DFT results

formula  space group  functional  isochoric heat capacity C_V at T = 50 K [J/(mol K)]  isochoric heat capacity C_V at T = 100 K [J/(mol K)]  isochoric heat capacity C_V at T = 200 K [J/(mol K)]  isochoric heat capacity C_V at T = 298 K [J/(mol K)]  isochoric heat capacity C_V at T = 600 K [J/(mol K)]  isochoric heat capacity C_V at T = 1000 K [J/(mol K)]
N5Ta4  I4/m  r2SCAN  36.0  77.4  131.4  167.4  206.1  217.8
Fe3B2  P4/mbm  r2SCAN  6.0  32.5  74.5  95.5  116.0  121.5
CN2Pb  Pnma  r²SCAN+rVV10  24.8  44.0  62.0  71.2  84.8  92.0
ordered Sc2Te2.5S0.5  C2/m  r²SCAN+rVV10  46.5  87.5  112.5  119.0  123.5  124.0
BaCu3O4  Cmmm  r2SCAN  38.4  85.6  140.0  165.6  189.6  196.0
MgZrN2  I41/amd  r2SCAN  6.4  25.2  58.8  76.0  92.8  97.2
AsCuO4Tl  C2/c  r2SCAN  41.3  73.5  112.7  134.4  161.0  169.4
FeO24P6Ti4  P-1  r²SCAN+U  74  214  427  560  749  822
GaSn3Zr5  P63/mcm  r2SCAN  68.4  153.0  202.5  214.2  221.4  223.2
orthorhombic CuGeO3  Pmma  r²SCAN+rVV10  15.5  39.0  71.5  91.0  113.5  120.5
AlCuHg2Te4  Pmn21  r²SCAN+rVV10  99.2  152.0  183.2  192.0  197.6  199.2
U2(C2O4)F6·2H2O  C2/c  r²SCAN+U  58  154  270  330  406  444
ordered Ba0.5Sr0.5ZnF4  I-4  r2SCAN  39.0  79.2  118.2  132.6  145.2  148.2
Co2NiV  R-3m  r2SCAN  10.8  46.4  80.4  90.4  97.2  98.8
Ba3B2N4  P212121  r2SCAN  57.6  107.1  148.5  169.2  198.0  212.4
Tl2SnF6  P-3m1  r2SCAN  89.1  134.1  178.2  198.9  216.9  221.4
CrDy4Ga12  Im-3m  r2SCAN  162  313  391  408  420  423
AgBiCaSr  F-43m  r²SCAN+rVV10  60.4  85.6  95.6  98.0  99.2  99.6
AgAlSe2  P3m1  r2SCAN  38.4  66.8  88.0  94.0  98.4  99.2
Tb3CuSnS7  P63  r2SCAN  86  172  250  275  293  296
CuPbS3Y  Pnma  r2SCAN  51.0  95.4  130.8  140.4  147.0  148.8
Mg2HgTe3  Cc  r²SCAN+rVV10  68.4  106.8  135.0  142.8  147.6  148.8
AlFeS7Sm3  P63  r2SCAN  73  163  245  271  292  296
AlGaMgSe2Te2  C2  r²SCAN+rVV10  61.6  109.9  150.5  162.4  171.5  173.6